DFT results

KCe2Te4Se2 in C2/m | r2SCAN+rVV10 | conventional cell volume (18 atoms): 591.1 Å³
Sn3HgSTe3 in R3m, no. 160 | DFT (LDA) | unit cell volume (hexagonal axes): 658.8 Å³ | number of formula units Z: 3 | volume per atom: 27.45 Å³